## HgTlLiTe2 in #119
HSEsol results
total spin moment per formula unit: 0.00 μB

## CuCo in #123
RPBE results
total spin moment: 1.78 μB/formula unit

## CoHfSrAs2 in #119
r2SCAN+rVV10 results
remark: another spin order may be lower
magnetic moment per formula unit: 1.04 μB

## Ni4Pt3Co in #123
HSE06 results
remark: doubtful: it relaxed to a cell whose proportions differ from the given one's by over 8%
total spin moment: 7.42 μB per formula unit